First-principles data

| formula | symmetry | case | method | remark | result |
|---|---|---|---|---|---|
| C8H6CrO4 | P-1, #2 | - | HSE06 hybrid DFT | - | calculated direct band gap 4.14 eV; calculated Eg (with SOC) 4.13 eV |
| Co2HfSi2 | I4/mmm, #139 | -0.75% isotropic strain within the (100) plane | r2SCAN meta-GGA | - | lowest ω_opt(Γ) (< 0 if imaginary) 144.4 cm⁻¹ |
| Sr3Al2As4 | C2/c, #15 | under biaxial strain of +1.5% in the (100) plane, other dimensions fixed | DFT (PBEsol) | - | lowest ω_opt(Γ) (< 0 if imaginary) 51.26 cm⁻¹ |
| Hf3Zr3AlSb2 | P-62m, #189 | - | r2SCAN meta-GGA | - | zz component of the Hf electric-field-gradient tensor in its principal axis system -5.55 ×10²¹ V/m²; hafnium electric field gradient (EFG) asymmetry parameter 0.36; Hf quadrupolar coupling magnitude 452 MHz; highest zero-field quadrupole resonance frequency of the Hf nuclei 95.6 MHz; zz component of the Zr electric-field-gradient tensor in its principal axis system -8.15 ×10²¹ V/m²; zirconium electric field gradient (EFG) asymmetry parameter 0.41 |
| BaNi4O8 | R-3m, #166 | - | r²SCAN+U | - | gravimetric heat capacity (T = 300 K) 0.465 J g⁻¹ K⁻¹ |
| Mg3Hf2ZrN6 | C2/m, #12 | free holes | HSE06 + spin-orbit coupling | - | thermoelectric power at 600 K and a carrier density of 1e+18 cm⁻³ 687 μV/K; thermoelectric power at 600 K and a carrier density of 1e+19 cm⁻³ 490 μV/K; thermoelectric power at 600 K and a carrier density of 1e+20 cm⁻³ 300 μV/K; thermoelectric power at 600 K and a carrier density of 1e+21 cm⁻³ 133 μV/K |
| ordered Sn0.5Ge0.5Se2 | C2, #5 | - | HSE06 hybrid DFT | - | lowest ω_opt(Γ) (< 0 if imaginary) 48.42 cm⁻¹ |
| SrMgAg5 | I-4m2, #119 | - | AM05 | doubtful: it includes the strain energy of another functional's geometry | formation energy -0.18 eV/atom |
| Sr3ScV2O9 | P-3m1 | - | r2SCAN meta-GGA | - | average spin moment per V atom including induced moments 0.50 μB |
| YCo9Si2 | I41/amd | - | r2SCAN meta-GGA | - | Y 4d partial density of states at the Fermi level per eV per Y atom 0.50; Co 3d partial density of states at the Fermi level per eV per Co atom 0.70; Si 3p partial density of states at the Fermi level per eV per Si atom 0.34 |
| Cu3Ag3Al2 | Pmm2 | - | DFT-LDA | - | calculated Eg 0.00 eV |
| Ir5Ru7 | P3m1 | - | DFT (PBEsol) | - | formation energy -0.03 eV/atom |
| Na2Mg(SO4)2·16H2O | P-1, #2 | - | r²SCAN+rVV10 | - | elastic tensor component C24 1.5 GPa; elastic tensor component C25 1.6 GPa; elastic tensor component C26 0.9 GPa; elastic tensor component C34 -4.3 GPa; elastic tensor component C35 1.7 GPa; elastic tensor component C36 1.8 GPa |
| BaAg2GeSe4 | I222, #23 | - | r²SCAN+rVV10 and r²SCAN | signs depend on the cell's orientation | piezoelectric coefficient d14 -0.6 pC/N; piezoelectric coefficient d25 8.1 pC/N; piezoelectric coefficient d36 2.1 pC/N |
| delta-AlO(OH) | Pmn2_1, #31 | - | HSEsol | - | second-order elastic constant C33 390 GPa; second-order elastic constant C44 186 GPa; second-order elastic constant C66 139 GPa |
| Sr3Pd2Zn4 | C2/m | - | r2SCAN meta-GGA | - | elastic tensor component C11 64.8 GPa; elastic tensor component C12 41.7 GPa; elastic tensor component C13 30.8 GPa; elastic tensor component C22 81.5 GPa; elastic tensor component C23 40.8 GPa; elastic tensor component C33 70.3 GPa |